Calculated properties

In7Pt4Y3 [C2/m] by DFT-r2SCAN => interband ε2 (3 eV) 11, interband ε2 (5 eV) 7.3
Zn6YCa5 [Cmmm] by DFT-r2SCAN => interband ε2 (0.5 eV) 74, interband ε2 (0.75 eV) 29, interband ε2 (1 eV) 15, interband ε2 (1.25 eV) 9.3, interband ε2 (1.5 eV) 7.3, interband ε2 (2 eV) 9.2
Zn2Rh4FeV [P4/mmm] by DFT-r2SCAN => interband ε2 (0.5 eV) 37, interband ε2 (0.75 eV) 35, interband ε2 (1 eV) 41, interband ε2 (1.25 eV) 43, interband ε2 (1.5 eV) 40, interband ε2 (2 eV) 36
GaAuV4N2 [P-6m2] by DFT-r2SCAN => interband ε2 (3 eV) 14, interband ε2 (5 eV) 11
Al2Nb5Sb [I4/mcm] by DFT-r2SCAN => interband ε2 (3 eV) 16, interband ε2 (5 eV) 9.4
Ca6Zn5Ge [Cmmm] by DFT-r2SCAN => interband ε2 (0.5 eV) 86, interband ε2 (0.75 eV) 34, interband ε2 (1 eV) 23, interband ε2 (1.25 eV) 17, interband ε2 (1.5 eV) 12, interband ε2 (2 eV) 9.5
NiYGe2 [Immm] by DFT-r2SCAN => interband ε2 (0.5 eV) 44, interband ε2 (0.75 eV) 22, interband ε2 (1 eV) 22, interband ε2 (1.25 eV) 24, interband ε2 (1.5 eV) 23, interband ε2 (2 eV) 19
TiPd2Pt5 [Pbam] by DFT-r2SCAN => interband ε2 (3 eV) 16, interband ε2 (5 eV) 5.6
Ga2AgIr2 [P4/mbm] by DFT-r2SCAN => interband ε2 (3 eV) 7.9, interband ε2 (5 eV) 9.4
Er2Al [Pnma] by DFT-r2SCAN => interband ε2 (3 eV) 13, interband ε2 (5 eV) 5.3
Al8ZrY3 [R3m] by DFT-r2SCAN => interband ε2 (3 eV) 16, interband ε2 (5 eV) 8.3
Bi2Ag4Sr [R-3m] by DFT-r2SCAN => interband ε2 (3 eV) 15, interband ε2 (5 eV) 5.6
Cu5Pd6Ge [Immm] by DFT-r2SCAN => interband ε2 (0.5 eV) 47, interband ε2 (0.75 eV) 41, interband ε2 (1 eV) 37, interband ε2 (1.25 eV) 33, interband ε2 (1.5 eV) 29, interband ε2 (2 eV) 16
SnCa [I4/mmm] by DFT-r2SCAN => interband ε2 (3 eV) 11, interband ε2 (5 eV) 6.5
BiRh2Sc [Fm-3m] by DFT-r2SCAN => interband ε2 (0.5 eV) 36, interband ε2 (0.75 eV) 13, interband ε2 (1 eV) 11, interband ε2 (1.25 eV) 16, interband ε2 (1.5 eV) 20, interband ε2 (2 eV) 15
Zr3CuAu2Al3 [P-62m] by DFT-r2SCAN => interband ε2 (0.5 eV) 68, interband ε2 (0.75 eV) 44, interband ε2 (1 eV) 39, interband ε2 (1.25 eV) 37, interband ε2 (1.5 eV) 28, interband ε2 (2 eV) 26
ZnVZr2 [P4/mmm] by DFT-r2SCAN => interband ε2 (0.5 eV) 70, interband ε2 (0.75 eV) 45, interband ε2 (1 eV) 30, interband ε2 (1.25 eV) 23, interband ε2 (1.5 eV) 20, interband ε2 (2 eV) 19
Re2N [P6_3/mmc] by DFT-r2SCAN => interband ε2 (3 eV) 18, interband ε2 (5 eV) 17
Sc2IrGe2 [C2/m] by DFT-r2SCAN => interband ε2 (3 eV) 16, interband ε2 (5 eV) 11
PdLi2H5 [Cmcm] by DFT-r2SCAN => interband ε2 (0.5 eV) 0.59, interband ε2 (0.75 eV) 0.45, interband ε2 (1 eV) 0.40, interband ε2 (1.25 eV) 0.43, interband ε2 (1.5 eV) 0.44, interband ε2 (2 eV) 0.39
NbTi2As2 [P4/mbm] by DFT-r2SCAN => interband ε2 (0.5 eV) 74, interband ε2 (0.75 eV) 52, interband ε2 (1 eV) 40, interband ε2 (1.25 eV) 28, interband ε2 (1.5 eV) 24, interband ε2 (2 eV) 19
Pd7P2Te [I4/mmm] by DFT-r2SCAN => interband ε2 (0.5 eV) 73, interband ε2 (0.75 eV) 52, interband ε2 (1 eV) 45, interband ε2 (1.25 eV) 23, interband ε2 (1.5 eV) 15, interband ε2 (2 eV) 12
La2AgAl [P4/mmm] by DFT-r2SCAN => interband ε2 (3 eV) 10, interband ε2 (5 eV) 4.4
V2W3Cr2 [R-3m] by DFT-r2SCAN => interband ε2 (3 eV) 21, interband ε2 (5 eV) 18